Calculated properties

When Se8VW3 (Pmm2, orthorhombic) is calculated with GFN1-xTB (tight binding), the cell volume V (12 atoms) is 215.7 Å³.